Simulation summary

Na3ThP3O11 (P-1, No. 2) / r2SCAN meta-GGA / energy above the ground-state hull: 0.0 meV atom⁻¹ / cohesive energy: 5.58 eV per atom / calculated density: 4.17 g/cc / formation energy per atom including spin-orbit coupling: -2.768 eV per atom
AlW (P4/nmm, No. 129), (001) face, t_film = 11.6 Å / rev-vdW-DF2 / workfunction: 3.82 eV
LiAgPtCl6 (P-31c) / r2SCAN meta-GGA / average electron effective mass: 2.20 mₑ
PtSrGe3 (I4mm, No. 107) / r2SCAN meta-GGA / rms thermal displacement of Sr atoms parallel to c at 298 K: 0.093 angstrom / rms thermal displacement of Sr atoms normal to the c axis at 298 K: 0.097 angstrom / rms thermal displacement of Pt atoms parallel to c at 298 K: 0.077 angstrom / rms thermal displacement of Pt atoms normal to the c axis at 298 K: 0.079 angstrom / rms thermal displacement of Ge atoms parallel to c at 298 K: 0.084 angstrom / rms thermal displacement of Ge atoms normal to the c axis at 298 K: 0.092 angstrom
MnAg2F6 (P4_2/mnm, No. 136) / HSE06 hybrid DFT / largest unsigned sphere-projected magnetic moment among manganese sites: 2.61 Bohr magnetons
AlBaH5 (Pna2_1, No. 33), free carriers (electrons) / r²SCAN + spin-orbit coupling / maximum PF/τ at room temperature: 26 ×10¹⁰ W/(m K² s) / maximum PF/τ at 600 K: 51 ×10¹⁰ W/(m K² s) / maximum PF/τ at 900 K: 63 ×10¹⁰ W/(m K² s)
AuLaSi (P6_3/mmc, No. 194) / r2SCAN meta-GGA / unit-cell parameter a: 4.365 angstrom / length of lattice vector c: 8.516 angstrom
SrSi6N8 (Imm2), O on N's site, site 4c at 0.21 0 0.56, in the growth that favours it most / r²SCAN with HSE06 band edges / defect formation energy at mid-gap: -0.05 eV